Calculated properties

We ran GGA-PBEsol on hexagonal RuAl₃ (space group #194) ((112̄0) plane strained biaxially by -1%) and found that its calculated band gap is 0.00 eV.
We ran r²SCAN on cubic Tm₂Sn₂O₇ (space group #227) and found that its bulk modulus is 194 GPa.